Simulation summary

tetragonal Cs2TlRuOF5 (space group I4mm, No. 107) was studied in DFT-r2SCAN, where its magnetization M equals 0.00 μ_B/atom.
Within DFT-r2SCAN, orthorhombic Y3Si (space group Pnma, No. 62) is found to have a magnetization M of 0.28 μ_B/atom.
cubic RhCo2 (space group Fd-3m, No. 227) was studied in BEEF-vdW, where its magnetization M equals 1.55 μ_B/atom.
Sr3Ni2Zn2As4 (space group P-3m1) was studied in DFT-r2SCAN, where its magnetization M equals 0.05 μ_B/atom.
orthorhombic V2Rh3Pd3 (space group Pmmm, No. 47) was studied in DFT-r2SCAN, where its magnetization M equals 0.03 μ_B/atom.
KZn2O2 (space group I4/mmm) was studied in DFT-r2SCAN, where its magnetization M equals 0.00 μ_B/atom.
tetragonal Er4GeSe3 (space group I4/mmm, No. 139) was studied in r²SCAN+rVV10 (remark: 4f moments left out), where its magnetization M equals 0.00 μ_B/atom.
orthorhombic NiPt3O6 (space group Cmmm, No. 65) was studied in r²SCAN+U, where its magnetization M equals 0.00 μ_B/atom.
Within DFT-r2SCAN, tetragonal TiFePd2 (space group P4/mmm, No. 123) is found to have a magnetization M of 0.46 μ_B/atom.
Within DFT-r2SCAN, Hg3ZnS4 (space group Cmcm) is found to have a magnetization M of 0.00 μ_B/atom.
Within r²SCAN+U+rVV10, rhombohedral K4MnBr6 (space group R-3c, No. 167) is found to have a magnetization M of 0.00 μ_B/atom.
cubic BaCrO3 (space group Pm-3m, No. 221) (in the unit cell of BaMoO3) was studied in DFT-PBEsol, where its magnetization M equals 0.40 μ_B/atom.
Within optB88-vdW+U, rhombohedral TaV2MoO6 (space group R3, No. 146) (under 2.5 GPa) (remark: doubtful: the run may have ended in a false, metastable or unconverged electronic or spin state) is found to have a magnetization M of 0.47 μ_B/atom.
Within r²SCAN+rVV10, TlCuAsBr6 (space group C2) is found to have a magnetization M of 0.00 μ_B/atom.
Within rVV10, orthorhombic Fe3Al2Si4 (space group Cmcm, No. 63) is found to have a magnetization M of 0.00 μ_B/atom.
monoclinic CoP2 (space group P2_1/c, No. 14) was studied in DFT-r2SCAN, where its magnetization M equals 0.00 μ_B/atom.
Within WC, tetragonal Fe3Ni (space group P4/mmm, No. 123) is found to have a magnetization M of 2.12 μ_B/atom.
A (100)-oriented slab of ZrCoBC (thickness ≈ 10 Å, indices referred to the ordered cell, Mn substituted for the outermost Co) was studied in DFT-r2SCAN, where its magnetization M equals 0.24 μ_B/atom.
tetragonal MnGaAl2 (space group I4/mmm, No. 139) was studied in DFT-r2SCAN, where its magnetization M equals 0.00 μ_B/atom.
tetragonal Nb3CoC3 (space group P4/mmm, No. 123) was studied in DFT-r2SCAN, where its magnetization M equals 0.16 μ_B/atom.
tetragonal MnCo3Al2 (space group P4/mmm, No. 123) was studied in DFT-r2SCAN, where its magnetization M equals 0.78 μ_B/atom.
Within r²SCAN+U, rhombohedral Mn2Ti3W(PO4)6 (space group R3, No. 146) is found to have a magnetization M of 0.11 μ_B/atom.
Within DFT-r2SCAN, monoclinic K2Nb3SbO11 (space group C2, No. 5) is found to have a magnetization M of 0.00 μ_B/atom.
monoclinic NaSrMnBr5 (space group C2/c, No. 15) was studied in r²SCAN+U+rVV10, where its magnetization M equals 0.00 μ_B/atom.
V2Ru5GaB2 (space group P4/mbm) was studied in DFT-r2SCAN, where its magnetization M equals 0.00 μ_B/atom.
tetragonal NiZrGeAs (space group P4/nmm, No. 129) was studied in TM, where its magnetization M equals 0.07 μ_B/atom.
Within DFT-PBEsol, the (10-10) surface of AuCrTe2 (space group R-3m) (4.6 Å film) is found to have a magnetization M of 0.77 μ_B/atom.
monoclinic Rb3Sc2CrTe6 (space group C2/m, No. 12) was studied in r²SCAN+rVV10, where its magnetization M equals 0.25 μ_B/atom.
FeRhIr (space group P3m1) was studied in DFT-r2SCAN, where its magnetization M equals 0.00 μ_B/atom.
monoclinic Ag2Mn3V3O12 (space group C2/c, No. 15) was studied in DFT-r2SCAN, where its magnetization M equals 0.70 μ_B/atom.
Within DFT-r2SCAN, La2FeIr3As4 (space group P-4m2) is found to have a magnetization M of 0.00 μ_B/atom.
monoclinic MnSiO3 (space group P2_1/c, No. 14) was studied in revPBE (remark: in its own antiferromagnetic order), where its magnetization M equals 0.00 μ_B/atom.